Simulation summary

According to DFT-PBEsol, In4LuS8Sc (space group No. 12) has a unit cell volume (28 atoms) of 655.6 Å³.
According to MS2, B20 iron monogermanide (space group No. 198) has a unit cell volume of 97.12 Å³ and a number of formula units Z of 4.
According to SevenNet-l3i5 (machine-learned potential), OSb2Se2 (space group No. 36) has a unit cell volume (Z = 4) of 493.5 Å³.
According to DFT (r2SCAN), YScB4 (space group P6/mmm) has a unit cell volume of 66.36 Å³ and a number of atoms in the cell of 6.
According to DFT (r2SCAN), RuY3 (space group No. 62) has a unit cell volume of 430.1 Å³ and a number of formula units Z of 4.
At the DFT (r2SCAN) level, Ag2Ca2LaSn2 (space group No. 166) shows a unit cell volume (hexagonal axes) of 576.4 Å³ and a number of formula units Z of 3.
According to PBE+D3, rock-salt baria has a unit cell volume (8 atoms) of 172.3 Å³.
At the DFT (r2SCAN) level, CdCsSbTe3 (space group No. 63) shows a unit cell volume (Z = 4) of 915.4 Å³.
According to DFT-PBE, Cr (space group Im-3m) (remark: doubtful) has a unit cell volume (2 atoms) of 23.12 Å³.
At the DFT (r2SCAN) level, La3O14Ti4Y (space group No. 166) shows a unit cell volume (hexagonal axes, 66 atoms) of 830.3 Å³ and a volume per atom of 12.58 Å³.
According to PET-MAD-S 1.6+D3(BJ) (machine-learned potential), Hf2S9SeSn3 (space group No. 8) has a unit cell volume (30 atoms) of 692.6 Å³ and a volume per atom of 23.09 Å³.
According to r2SCAN+U, BeMnO2 (space group I-42d) has a unit cell volume of 151.4 Å³ and a number of formula units Z of 4.
At the r2SCAN+rVV10 level, C15H12ClNO2 (space group No. 5) shows a unit cell volume (Z = 4) of 1244 Å³.
At the DFT (r2SCAN) level, N2OsSr2 (space group No. 12) shows a unit cell volume of 365.0 Å³ and a number of atoms in the cell of 20.
At the DFT (r2SCAN) level, GaO3Pd4Th2 (space group No. 139) shows a unit cell volume of 636.0 Å³ and a number of formula units Z of 4.
At the DFT (r2SCAN) level, Lu2HgF6 (space group Fm-3m) shows a unit cell volume of 646.2 Å³ and a number of atoms in the cell of 36.